Simulation summary

When ScSbO4 (P21/c) is calculated with DFT-r2SCAN, the second-order elastic constant C11 is 307 GPa, the second-order elastic constant C12 is 154 GPa, the second-order elastic constant C13 is 128 GPa, the second-order elastic constant C22 is 254 GPa, the second-order elastic constant C23 is 142 GPa and the second-order elastic constant C33 is 368 GPa.
We ran DFT-r2SCAN on Bi2(SeO4)(TeO3)2 (No. 15) and found that its second-order elastic constant C11 is 66.0 GPa, its second-order elastic constant C12 is 22.4 GPa, its second-order elastic constant C13 is 30.1 GPa, its second-order elastic constant C22 is 46.4 GPa, its second-order elastic constant C23 is 13.5 GPa and its second-order elastic constant C33 is 101 GPa.
When C23H28N2O5 (No. 5) is calculated with r2SCAN+rVV10, the second-order elastic constant C11 is 19.6 GPa, the second-order elastic constant C12 is 2.7 GPa, the second-order elastic constant C13 is 10.6 GPa, the second-order elastic constant C22 is 18.5 GPa, the second-order elastic constant C23 is 8.3 GPa and the second-order elastic constant C33 is 17.3 GPa.
We ran r2SCAN+rVV10 and r2SCAN on MgHgSe2 (No. 156) and found that its second-order elastic constant C11 is 71.7 GPa, its second-order elastic constant C12 is 45.4 GPa, its second-order elastic constant C13 is 37.1 GPa, its second-order elastic constant C33 is 80.7 GPa, its second-order elastic constant C44 is 11.7 GPa and its second-order elastic constant C14 is 0.2 GPa.